crystal, symmetry, functional, result
Ag5Au6, "C2/m, monoclinic", r2SCAN, density of states at the Fermi energy including spin-orbit interaction 0.27 per eV per atom
Zr3FeIr2, "Cmmm, orthorhombic", r2SCAN, density of states at the Fermi energy including spin-orbit interaction 0.64 per eV per atom; spin-orbit-corrected cohesive energy E_coh 6.34 eV per atom
MgPd15Bi4, P4/mmm, r2SCAN, density of states at the Fermi energy including spin-orbit interaction 0.42 per eV per atom
Ta3B2S, "P63/mmc, hexagonal", r2SCAN, density of states at the Fermi energy including spin-orbit interaction 0.25 per eV per atom; spin-orbit-corrected cohesive energy E_coh 7.15 eV per atom
V4C2SbS, P-6m2, r2SCAN, density of states at the Fermi energy including spin-orbit interaction 0.60 per eV per atom
Ba2CePaP4, "P2/m, monoclinic", r2SCAN+rVV10, density of states at the Fermi energy including spin-orbit interaction 0.51 per eV per atom
Ti5IrZn2, "I4/mmm, tetragonal", r2SCAN, density of states at the Fermi energy including spin-orbit interaction 0.62 per eV per atom; spin-orbit-corrected cohesive energy E_coh 4.47 eV per atom
Zr6CoAu2, P-62m, r2SCAN, density of states at the Fermi energy including spin-orbit interaction 1.22 per eV per atom
BaAu6Ge3, "R3, rhombohedral", r2SCAN, density of states at the Fermi energy including spin-orbit interaction 0.42 per eV per atom
HfCo3B2, P6/mmm, r2SCAN, density of states at the Fermi energy including spin-orbit interaction 0.33 per eV per atom; spin-orbit-corrected cohesive energy E_coh 5.87 eV per atom
RuPd2Pt9, "P4/mmm, tetragonal", r2SCAN, density of states at the Fermi energy including spin-orbit interaction 1.42 per eV per atom
La2AgAu3Ge4, "P-4m2, tetragonal", r2SCAN, density of states at the Fermi energy including spin-orbit interaction 0.29 per eV per atom
VRu2Ir, "Amm2, orthorhombic", r2SCAN, density of states at the Fermi energy including spin-orbit interaction 0.99 per eV per atom; spin-orbit-corrected cohesive energy E_coh 6.10 eV per atom
Ni2RhPtGe2, "P4mm, tetragonal", r2SCAN, density of states at the Fermi energy including spin-orbit interaction 0.41 per eV per atom